Q: What does PBEsol give for AgAu₃Hf₂ (space group P4mm)?
A: The free-carrier plasma energy averaged over all directions is 2.468 eV, the bare in-plane plasma frequency ωp,ab is 2.623 eV, the unscreened plasma frequency along c is 2.124 eV, the direction-averaged ρλ is 28.25 10⁻¹⁶ Ω m², the in-plane ρ0 × λ (⊥ c) is 23.88 10⁻¹⁶ Ω m² and the out-of-plane (c-axis) ρλ product is 44.54 10⁻¹⁶ Ω m².